With LDA, we obtain for BaCaO6ScTa (No. 216) a unit cell volume of 515.7 Å³, a number of atoms in the cell of 40 and a volume per atom of 12.89 Å³.
With optB88-vdW, we obtain for Au2BrIS2 (No. 1) a conventional cell volume of 165.1 Å³, a number of formula units Z of 1 and a volume per atom of 27.52 Å³.
With SevenNet-0 (machine-learned potential), we obtain for yttrium orthoscandate (No. 156) a cell volume V of 63.48 Å³ and a number of atoms in the cell of 5.
With r²SCAN, we obtain for CsLuTe2 (No. 166) a unit cell volume (hexagonal axes) of 460.4 Å³, a number of formula units Z of 3 and a volume per atom of 38.37 Å³.
With r²SCAN, we obtain for AgCaGa3 (No. 42) a cell volume (Z = 4) of 397.5 Å³ and a volume per atom of 19.87 Å³.
Calculations on GaInSb (No. 194) with rev-vdW-DF2 yield a unit cell volume (6 atoms) of 154.1 Å³ and a volume per atom of 25.68 Å³.
With PET-OMat-S+D3(BJ) (machine-learned potential), we obtain for InGaSeS (P3m1) a unit cell volume of 203.0 Å³ and a number of formula units Z of 2.
With PET-OMat-S (machine-learned potential), we obtain for CoMoTa6W4 (No. 44) a unit cell volume of 399.4 Å³ and a number of atoms in the cell of 24.
With MACE-MPA-0 (machine-learned potential), we obtain for Sn2Pb2SiGe5 (C2) a conventional cell volume of 568.8 Å³, a number of formula units Z of 2 and a volume per atom of 28.44 Å³.
Calculations on TaAuAg (P4/nmm) with EAM (force field) yield a unit cell volume (Z = 2) of 104.9 Å³.
Calculations on Mn3MoN4 (No. 12) with r²SCAN yield a unit cell volume (Z = 20) of 1538 Å³ and a volume per atom of 9.610 Å³.
Calculations on Ga4SSeSi2 (No. 82) with HSE yield a volume of the conventional unit cell of 359.4 Å³ and a number of formula units Z of 2.